Computed values

* Hf6BC5 (space group C2/m): isotropic Eliashberg theory in r2SCAN isotropic Eliashberg T_c (r2SCAN) 0.0 K